Calculated properties

crystal & space group & system & functional & C-site substitutional solution enthalpy of O [eV] & C-site substitutional solution enthalpy of O at solute saturation [eV] & ΔV per O-for-C substitution [Å3] \\
\hline
Ti$_2$Mo$_2$C$_3$ & #12 & dilute-limit O incorporation & r²SCAN & -3.80 & 0.93 & -0.8 \\